Calculated properties

When Zr3N2 (R-3m) is calculated with vdW-DF-cx, the volume of the unit cell (hexagonal axes, Z = 3) is 214.9 Å³.
We ran DFT (PBEsol) on cubic strontium magnesium oxide Sr₃MgO₄ (Pm-3m) and found that its volume of the unit cell (8 atoms) is 124.0 Å³.
When K2ThI6 (P-31m) is calculated with rev-vdW-DF2, the volume of the unit cell is 430.9 Å³, the number of atoms in the cell is 9 and the volume per atom is 47.87 Å³.
We ran AM05 on γ′-TiNi₃ and found that its volume of the unit cell is 44.85 Å³ and its number of atoms in the cell is 4.